Computed values

PET-OMAD-S (machine-learned potential) gives WGe2 (tungsten digermanide) (I4/mmm) a volume of 15 Å³ per atom.